DFT results

| formula | symmetry | method | real dielectric function ε_1(633 nm) | imaginary part of the relative permittivity at 633 nm |
|---|---|---|---|---|
| Mg2Ag2Ga | C2/m | r2SCAN meta-GGA | -15 | 25 |
| Au2InGa2 | P6_3/mmc | r2SCAN meta-GGA | -6.9 | 34 |